[WC] WHf3S4Se4 (R3m): near-Fermi-level density of states (DOS, window half-width ≈ 0.4 eV) = 0.382 states/eV per atom